Simulation summary

Nb₂W₂O₁₁ (R3̄m), isolated sheet, 2L | PET-OMat-S+D3(BJ) (machine-learned potential) | cleaving energy 0.42 J m-2